Computed values

Ti-W compound TiW3 (Immm, #71); HSE06; unit cell volume (Z = 2) 126.0 Å³; volume per atom 15.76 Å³
AuCu4Pd (F-43m); HSE06; unit cell volume 321.5 Å³; number of atoms in the cell 24